DFT results

## Pd₃Cu₃Sn₂ (R-3m)
SevenNet-l3i5 (machine-learned potential) results
unit-cell volume (hexagonal axes, 24 atoms): 378.1 Å³